r2SCAN with HSE06 band edges predicts that the germanium self-interstitial in alpha-trigermanium tetranitride has a 0–0 transition energy for hole capture starting from charge state +1 of 2.76 eV, a lattice reorganization energy λ (h⁺ capture, initial q = +1) of 0.89 eV, a mean phonon energy ħω for hole capture at q = +1 of 52 meV, a lower bound on the Huang–Rhys factor S for hole capture in charge state +1 of 17.3, a classical hole capture barrier from the configuration coordinate diagram (initial charge +1) of 0.98 eV and a PL peak position for radiative hole capture by the +1 charge state of 1.87 eV.

r2SCAN with HSE06 band edges predicts that a niobium-on-titanium substitution in TiHf$_3$O$_8$ (P-1) (remark: further charges may be stable) has a 0–0 transition energy for hole capture starting from charge state 0 of 3.66 eV.

r2SCAN with HSE06 band edges predicts that a lithium-on-zinc substitution in wurtzite-derived zinc silicon nitride (remark: further charges may be stable) has a ZPL position for electron capture by a center of charge 0 of 4.06 eV, a reorganisation energy λ for electron capture by a centre of charge 0 of 0.74 eV, a mean phonon energy E$_{ph}$ for capture of an electron by the 0 charge state of 74 meV, a S (Huang–Rhys, lower bound) for e⁻ capture at q = 0 of 10.0, a classical activation energy for non-radiative electron capture by a centre of charge 0 of 3.71 eV and a free-to-bound emission peak (radiative electron capture, initial q = 0) of 3.32 eV.

r2SCAN with HSE06 band edges gives an aluminum-on-zirconium substitution in CaZrS$_3$O$_{12}$ (R3c) a ZPL position for electron capture by a center of charge 0 of 3.83 eV, a reorganisation energy λ for electron capture by a centre of charge 0 of 1.55 eV, a mean phonon energy E$_{ph}$ for capture of an electron by the 0 charge state of 84 meV, a S (Huang–Rhys, lower bound) for e⁻ capture at q = 0 of 18.4, a classical activation energy for non-radiative electron capture by a centre of charge 0 of 0.84 eV and a free-to-bound emission peak (radiative electron capture, initial q = 0) of 2.28 eV.

r2SCAN with HSE06 band edges gives a chlorine-on-oxygen substitution in barium calcium carbonate (BaCa(CO$_3$)$_2$) (P2$_1$/m) (Wyckoff 2e, x = 0.64, y = 0.25, z = 0.51) (remark: further charges may be stable) a ZPL position for electron capture by a center of charge +1 of 3.39 eV and a classical activation energy for non-radiative electron capture by a centre of charge +1 of 0.07 eV.

r2SCAN with HSE06 band edges gives Be vacancy in ZnBe3Se4 (P-43m) a ZPL position for electron capture by a center of charge -1 of 2.32 eV, a reorganisation energy λ for electron capture by a centre of charge -1 of 0.29 eV, a mean phonon energy E$_{ph}$ for capture of an electron by the -1 charge state of 47 meV, a S (Huang–Rhys, lower bound) for e⁻ capture at q = -1 of 6.2, a classical activation energy for non-radiative electron capture by a centre of charge -1 of 3.51 eV and a free-to-bound emission peak (radiative electron capture, initial q = -1) of 2.03 eV.

r2SCAN with HSE06 band edges gives Cd vacancy in Cd3ZnS4 (P-43m) (remark: further charges may be stable) a ZPL position for electron capture by a center of charge -1 of 1.10 eV, a reorganisation energy λ for electron capture by a centre of charge -1 of 0.54 eV, a mean phonon energy E$_{ph}$ for capture of an electron by the -1 charge state of 19 meV, a S (Huang–Rhys, lower bound) for e⁻ capture at q = -1 of 28.1, a classical activation energy for non-radiative electron capture by a centre of charge -1 of 0.15 eV and a free-to-bound emission peak (radiative electron capture, initial q = -1) of 0.56 eV.

r2SCAN+rVV10 with HSE06 band edges gives Ge on Zn's site in Cu2ZnGeTe4 (I-4) (remark: further charges may be stable) a ZPL position for electron capture by a center of charge +2 of 0.29 eV, a reorganisation energy λ for electron capture by a centre of charge +2 of 0.11 eV, a mean phonon energy E$_{ph}$ for capture of an electron by the +2 charge state of 16 meV, a S (Huang–Rhys, lower bound) for e⁻ capture at q = +2 of 7.0, a classical activation energy for non-radiative electron capture by a centre of charge +2 of 0.07 eV and a free-to-bound emission peak (radiative electron capture, initial q = +2) of 0.18 eV.